Calculated properties

| Formula | Space group | Method | Effective density of states in the valence band at 300 K [cm^-3] | Energy offset ΔE to the next same-spin valence band [eV] | Depth of the opposite-spin valence-band top below the VBM [eV] |
|---|---|---|---|---|---|
| CsCoRuF6 | P-1 | r²SCAN+U | 5.6e+20 | 0.27 | 0.36 |
| Na₃Ti₂VSe₆ | C2/m, #12 | DFT (r2SCAN) | 2.9e+19 | 0.12 | 0.80 |
| AgRuBrCl₆ | P1, #1 | r²SCAN+rVV10 | 4.8e+20 | 0.11 | 0.14 |
| Mn₃ClF₅ | Cmmm, #65 | r²SCAN+U | 2.4e+20 | 0.04 | 0.40 |